Task: estimate the r²SCAN result for BaCu2Ga in P63/mmc.
Answer: minimum Cu–Ga interatomic distance 2.49 Å and minimum Ba–Cu interatomic distance 3.16 Å

Q: What does r2SCAN+rVV10 give for La5GeTe4 in I4/m?
A: The minimum La–Ge interatomic distance is 3.04 Å and the minimum La–Te interatomic distance is 3.22 Å.

Q: What does r²SCAN give for Ag8In2Ga in C2/m?
A: The minimum Ag–Ga interatomic distance is 2.83 Å, the dNN(Ag–Ag) is 2.87 Å and the minimum Ag–In interatomic distance is 2.87 Å.

Q: What does r²SCAN give for Y4PtAg in F-43m?
A: The minimum Y–Pt interatomic distance is 2.83 Å, the dNN(Ag–Ag) is 3.14 Å and the minimum Y–Ag interatomic distance is 3.24 Å.